formula, case, theory, lowest optical-branch frequency at the BZ center (negative for an imaginary mode) [cm⁻¹]
cubic ceria, -, SevenNet-0 (machine-learned potential), 226.1
L1₁-ordered CuPt, "(0001) in-plane biaxial strain of +3%, no out-of-plane cell relaxation", MEAM (force field), 93.22